{"formula": "LaCdPTe", "sg": "R-3m", "xc": "r²SCAN", "cell volume (hexagonal axes) [Å³]": 746.8, "number of atoms in the cell": 24}
{"formula": "bcc gold", "xc": "PBE+D3", "unit cell volume [Å³]": 34.84, "number of atoms in the cell": 2}
{"formula": "SrMg2InSn", "sg": "I4mm", "xc": "r²SCAN", "unit cell volume [Å³]": 279.4, "number of atoms in the cell": 10}
{"formula": "CsKO", "sg": "F-43m", "xc": "PBE+D3(BJ)", "unit cell volume (12 atoms) [Å³]": 308.3}